Within r2SCAN+rVV10, CaBe2P2 in P-3m1, No. 164 is found to have a volume of the unit cell (Z = 1) of 79.55 Å³ and a volume per atom of 15.91 Å³.